DFT results

La₄AsP₃ (Pm3̄m, No. 221) by LDA → volume of the unit cell (8 atoms) 213.0 Å³
Cs₂SnF₂Br₄ (C2/m, No. 12) by HSE06 → volume of the unit cell (18 atoms) 637.8 Å³
GeSi2O6 (C2/c) by HSE06 → volume of the unit cell 535.0 Å³, number of atoms in the cell 36
ThHfO₄ (P4̄m2, No. 115) by r2SCAN → volume of the unit cell 76.14 Å³, number of formula units Z 1
Pd₇Ga₂O₁₀ (C2/m, No. 12) by r2SCAN → volume of the unit cell (38 atoms) 472.3 Å³
Mn₂CoGaN (P4/mmm, No. 123) by PET-OMat-S (machine-learned potential) → volume of the unit cell (5 atoms) 53.76 Å³
Li4ClF3 (Pm-3m) by r2SCAN → volume of the unit cell (8 atoms) 84.43 Å³
FeNiB (Fmmm, No. 69) by PET-OMat-S (machine-learned potential) → volume of the unit cell 211.1 Å³, number of atoms in the cell 24, volume per atom 8.797 Å³
HfPtZn₂ (Cmcm, No. 63) by r2SCAN → volume of the unit cell 259.0 Å³, number of formula units Z 4
Sc₄Ti₂C₃S₃ (C2/c, No. 15) by r2SCAN → volume of the unit cell 685.4 Å³, number of atoms in the cell 48, volume per atom 14.28 Å³
ZnO (Pnma, No. 62) by r2SCAN+rVV10 → volume of the unit cell (16 atoms) 190.1 Å³
cristobalite SiO₂ (P4₁2₁2, No. 92) by non-SCC DFTB (tight binding) → volume of the unit cell 162.3 Å³, number of atoms in the cell 12, volume per atom 13.53 Å³